First-principles data

Pb₆Se₅Te (P6̄m2)
functional: LDA
unit cell volume (12 atoms): 425.2 Å³

Li₃Pb (Fm3̄m)
functional: revTPSS
cell volume (Z = 4): 298.1 Å³

CsRbLi₄Br₆ (C2/m)
functional: PET-MAD-S 1.6 (machine-learned potential)
cell volume V: 683.1 Å³
number of atoms in the cell: 24

Sn₁₃C (I4̄m2)
functional: PBEsol
unit cell volume: 886.2 Å³
number of formula units Z: 2
volume per atom: 31.65 Å³

C₄H₅NO₄S (P1̄)
functional: PET-OMat-S+D3(BJ) (machine-learned potential)
volume of the conventional unit cell (30 atoms): 309.1 Å³
volume per atom: 10.30 Å³

Pb₂SSe (P4/mmm)
functional: r2SCAN
conventional cell volume: 112.5 Å³
number of formula units Z: 1

Ti₃In (Pm3̄n)
functional: LDA
volume of the conventional unit cell: 133.6 Å³
number of atoms in the cell: 8

ZrPd₂Si₂ (I4/mmm)
functional: r2SCAN
cell volume V (Z = 2): 158.3 Å³
volume per atom: 15.83 Å³

Hg₂SeTe (R3m)
functional: Stillinger-Weber (force field)
unit cell volume (hexagonal axes): 370.0 Å³
number of formula units Z: 3

chalcopyrite MgSiAs2 (I-42d)
functional: PBE
volume of the conventional unit cell (16 atoms): 385.3 Å³

Sn₂Ta₂O₇ (Fd3̄m)
functional: PBEsol
unit cell volume: 1192 Å³
number of formula units Z: 8

PbSi₄GeC₄ (Cm)
functional: r2SCAN
cell volume: 269.1 Å³
number of formula units Z: 2